Simulation summary

Q: What does r2SCAN give for Ca$_{2}$Pt$_{3}$InGe$_{4}$ (space group #115)?
A: The absorptive part of the interband relative permittivity at 0.5 eV is 58, the absorptive part of the interband relative permittivity at 0.75 eV is 39, the absorptive part of the interband relative permittivity at 1 eV is 22, the absorptive part of the interband relative permittivity at 1.25 eV is 15, the absorptive part of the interband relative permittivity at 1.5 eV is 15 and the absorptive part of the interband relative permittivity at 2 eV is 11.

Q: What does DD-RSH-CAM give for a C substitutional on O in barite-type SrSO$_{4}$ (4c lattice site at (0.41, 0.25, 0.91) in reduced coordinates)?
A: The transition level ε(0/2+) measured from the VBM is 4.89 eV, the transition level ε(0/2+) measured down from the CBM is 5.79 eV, the acceptor ionization energy (-/0) is 6.11 eV, the transition level ε(-/0) measured down from the CBM is 4.57 eV, the transition level ε(2-/-) measured from the VBM is 6.72 eV and the transition level ε(2-/-) measured down from the CBM is 3.95 eV.

Task: estimate the r2SCAN result for Y$_{3}$Pt$_{2}$Si$_{2}$ (space group #63).
Answer: DOS at the Fermi level (SOC included) 0.57 per eV per atom and cohesive energy including spin-orbit coupling 5.73 eV/atom

Q: What does HSEsol give for the Sc$_{6}$GeTe$_{5}$ (010) surface (space group #12) (film thickness 18.3 Å)?
A: The work function is 3.2 eV.

Q: What does LDA give for SnPbGe$_{2}$Te$_{6}$ (space group #149) (biaxial ε$_{∥}$ = +1%, (0001) plane) (remark: without LO-TO splitting)?
A: The highest Γ-point phonon frequency is 270 cm⁻¹.

Task: estimate the r2SCAN result for an ultrathin sheet of ZnCl$_{2}$.
Answer: frequency of the lowest Γ-point optical mode (negative values denote imaginary frequencies) 116.7 cm⁻¹

Task: estimate the r2SCAN result for NbRhAu (space group #107).
Answer: 11 component of the elastic stiffness tensor in Voigt notation 254 GPa, 12 component of the elastic stiffness tensor in Voigt notation 239 GPa, 13 component of the elastic stiffness tensor in Voigt notation 148 GPa, 33 component of the elastic stiffness tensor in Voigt notation 309 GPa, 44 component of the elastic stiffness tensor in Voigt notation 66.9 GPa and 66 component of the elastic stiffness tensor in Voigt notation 130 GPa

Task: estimate the HSE12 result for Cu4Sb (space group I4/m).
Answer: bulk modulus B$_{0}$ 103 GPa

Q: What does TM give for Pd$_{5}$Pt$_{3}$Si$_{4}$ (space group #121)?
A: The mean density of states in a window of roughly ±0.4 eV centred on E$_{F}$ is 0.375 states/eV per atom and the energy of mixing ΔE$_{mix}$ (reference states: Pt$_{2}$Si and Pd$_{2}$Si, both in space group I4/mmm) is -15.51 meV per atom.

Task: estimate the HSE06 result for ZnAu (space group #166) (superlattice with 1/1 periodicity).
Answer: mean density of states in a window of roughly ±0.4 eV centred on E$_{F}$ 0.251 states/eV per atom

Q: What does r2SCAN give for La$_{3}$NpP$_{2}$N$_{8}$ (space group #164)?
A: The effective mass of electrons is 3.70 m_e.

Task: estimate the r2SCAN result for Fe$_{4}$AlB$_{6}$ (space group #65).
Answer: magnetic moment 0.8 Bohr magnetons per atom

Task: estimate the r2SCAN result for Ti$_{2}$Zn$_{5}$Ge (space group #55).
Answer: unscreened plasma energy of the conduction electrons 3.90 eV, minimum unscreened plasma energy over polarizations 3.56 eV, lowest volume plasmon energy E$_{p}$ 15.37 eV, solar absorptance α$_{s}$ (opaque) 47 %, T$_{vis}$ of a 10 nm film 23 % and width of the photon-energy range with hyperbolic dispersion 0.00 eV

Q: What does r2SCAN give for VCr$_{2}$PtN (space group #123)?
A: The reflectivity for light of wavelength 450 nm is 55 %, the reflectivity for light of wavelength 550 nm is 54 %, the reflectivity for light of wavelength 633 nm is 54 % and the reflectivity for light of wavelength 650 nm is 55 %.

Q: What does MACE-MPA-0 (machine-learned potential) give for Mn$_{2}$Pb (space group #194)?
A: The E$_{form}$ is 0.5 eV/atom.

Q: What does r²SCAN+rVV10 give for C28H30MnN4O8 (space group P-1)?
A: The effective mass of electrons is 3.60 m_e.

Task: estimate the r2SCAN result for YMgAu$_{4}$ (space group #12).
Answer: EFG tensor eigenvalue V$_{zz}$ for Y 1.69 ×10²¹ V/m², EFG asymmetry (Y) 0.39, EFG tensor eigenvalue V$_{zz}$ for Mg -0.28 ×10²¹ V/m², EFG asymmetry (Mg) 0.25, modulus of the magnesium nuclear quadrupole coupling e²Qq/h 1.33 MHz and highest nuclear quadrupole resonance frequency of magnesium 0.393 MHz

Q: What does r²SCAN+rVV10 give for CaPd$_{3}$Ge (space group #74)?
A: The atomic volume is 18 Å³/atom.

Q: What does a search for surface states (r²SCAN) give for BaTi2O5 (space group Pnma) (remark: may differ on a face or cut of like energy)?
A: The calculated extent of unoccupied surface states into the band gap is 0.02 eV, the calculated extent of occupied surface states into the band gap is 0.12 eV and the calculated total extent of surface states into the band gap is 0.14 eV.

Task: estimate the HSE06+SOC result for electrons in the conduction band of Sr$_{2}$CaO$_{3}$ (space group #70).
Answer: maximum S²σ/τ at 300 K 11 ×10¹⁰ W/(m K² s), maximum S²σ/τ at 600 K 30 ×10¹⁰ W/(m K² s) and maximum S²σ/τ at 900 K 51 ×10¹⁰ W/(m K² s)

Q: What does HSE06 give for AgMoCl6 (space group P-1)?
A: The calculated smallest valence-to-conduction band separation at the same k-point is 0.27 eV.

Q: What does HSE06+SOC give for holes in SnP$_{2}$Se$_{3}$S$_{3}$ (space group #146)?
A: The thermoelectric power (TEP) at 900 K with doping of 1e+18 per cubic centimetre is 729 μV K⁻¹, the thermoelectric power (TEP) at 900 K with doping of 1e+19 per cubic centimetre is 532 μV K⁻¹, the thermoelectric power (TEP) at 900 K with doping of 1e+20 per cubic centimetre is 334 μV K⁻¹ and the thermoelectric power (TEP) at 900 K with doping of 1e+21 per cubic centimetre is 138 μV K⁻¹.

Q: What does GW (G0W0 from r²SCAN) give for InB$_{4}$N$_{5}$ (space group #119)?
A: The calculated band gap is 2.8 eV.

Task: estimate the r2SCAN result for Rb$_{5}$IO$_{6}$ (space group #12).
Answer: atomic volume 20 Å³/atom